We ran DFT-r2SCAN on post-perovskite CaPtO3 and found that its magnetic moment is 0.00 μB/formula unit.